Computed values

Task: estimate the rev-vdW-DF2 result for YRu2Cd3 [P6/mmm, no. 191] (remark: doubtful: it includes the strain energy of another functional's geometry).
Answer: ΔEf 0.2 eV/atom

Task: estimate the DFT (r2SCAN) result for Yb2Co2SiC [Immm].
Answer: principal EFG component Vzz at the C site -3.43 ×10²¹ V/m² and (Vxx − Vyy)/Vzz at the C site 0.09

Task: estimate the r2SCAN shifted to the HSE06 gap result for ScGaO3 [P63/mmc].
Answer: ordinary index no at 589 nm (E ⊥ c) 2.00 and index of refraction along c at a wavelength of 589 nm 1.95

Q: What does DFT (r2SCAN) give for Ba4SbCl5 [Immm, no. 71]?
A: The lowest zone-centre optic mode frequency (negative when imaginary) is 40.29 cm⁻¹, the mean high-frequency relative permittivity is 3.691 and the zero-frequency electronic refractive index (directional average) is 1.921.

Task: estimate the DFT (r2SCAN) result for NiAlGe [P4/nmm, no. 129].
Answer: real part of the dielectric function at 633 nm 10 and imaginary part of the dielectric constant at a wavelength of 633 nm 14

Q: What does DFT-PBEsol give for La2CoNiO6 [R-3, no. 148] (remark: doubtful)?
A: The lowest zone-centre optic mode frequency (negative when imaginary) is 60.83 cm⁻¹.

Q: What does DFT (r2SCAN) give for B19 nitinol?
A: The calculated band gap is 0.0 eV.
Measurements on TiNi (austenite, Pm-3m) find a band gap of 0 eV (metallic, no gap).

Q: What does hybrid DFT (HSE06) give for Hg2IrF8 [C2/m]?
A: The calculated smallest direct gap is 2.09 eV.

Task: estimate the r2SCAN+rVV10 with HSE06 band edges result for the niobium(110)–K-ended potassium magnesium fluoride (001) (cubic perovskite type) interface (remark: the interface didn't stay intact).
Answer: barrier height ΦBn 3.05 eV

Q: What does DFT (r2SCAN) give for CeAcVN4 [Cmcm, no. 63]?
A: The real part of the dielectric function at 633 nm is 9.7 and the imaginary part of the dielectric constant at a wavelength of 633 nm is 12.

Task: estimate the LAK result for ZrPd5Ag2 [I4/mmm, no. 139].
Answer: calculated band gap 0.0 eV

Q: What does DFT (r2SCAN) give for La2WMoC3 [Cm, no. 8]?
A: The maximum ρλ over the transport axes is 34.3 ×10⁻¹⁶ Ω m².

Q: What does r2SCAN+U give for CoMnAlO4 [P4_122, no. 91]?
A: The distance to the convex hull is 83 meV per atom and the crystallographic density Dx is 4.79 g/cc.

Task: estimate the r2SCAN+rVV10 with HSE06 band edges result for Fm-3m CaTe(100) on P63/mmc MoTe2(0001).
Answer: valence band lineup (CaTe measured from MoTe2) 0.413 eV and conduction band lineup (CaTe measured from MoTe2) 1.23 eV

Task: estimate the r2SCAN+U result for Ba2YCoO5 [P21].
Answer: ΔEf -2.7 eV/atom

Q: What does SCAN+rVV10 give for niobium diphosphide (NbP2) [C2/m, no. 12] (+1% biaxial strain in the (001) plane)?
A: The total energy per atom referenced to zero strain is 2.801 meV per atom and the average in-plane normal stress (+ tensile, − compressive) is 3.200 GPa.

Q: What does DFT-PBEsol give for HfTaMo2C4 [Cmmm, no. 65]?
A: The elastic Debye temperature θD is 628.7 K.

Q: What does r2SCAN+rVV10 with HSE06 band edges give for the P4_2/m palladium sulfide (001)/Fm-3m lead selenide (100) heterointerface?
A: The valence band lineup (PdS measured from PbSe) is -0.86 eV.

Q: What does r2SCAN with HSE06 band edges give for Sn on Bi's site in tetragonal scheelite BiVO4 [I41/a] (in the growth that favours it most)?
A: The formation energy at the VBM for charge state +1 is -0.68 eV, the formation energy at the VBM for charge state 0 is 1.69 eV and the formation energy at the VBM for charge state -1 is 3.56 eV.

Q: What does PBEsol+D3(BJ) give for Cs2PbTe2 [Ibam] (remark: doubtful)?
A: The CBM effective mass is 1.04 m0.

Task: estimate the r2SCAN+U result for BaEr2CoO5 [Immm].
Answer: spacing between the uppermost valence band and the next one of like spin 0.16 eV

Q: What does DFT (r2SCAN) give for CsLaCu2P2 [P-3m1, no. 164]?
A: The minimum copper–phosphorus bond distance d_min is 2.37 Å, the minimum lanthanum–phosphorus bond distance d_min is 3.06 Å and the minimum cesium–copper bond distance d_min is 3.65 Å.

Task: estimate the r2SCAN+rVV10 with HSE06 band edges result for R32 nickel subsulfide (10-11)/Fd-3m zinc aluminate (100) (remark: this method failed a lab check: a barrier's change between two metals on one substrate).
Answer: barrier height ΦBn 2.28 eV and barrier height ΦBp 3.76 eV

Q: What does DFT-PBEsol give for Ag [Fm-3m]?
A: The calculated band gap is 0.0 eV.
In experiments on Ag (Fm-3m), the band gap is 0 eV (a metal, no gap).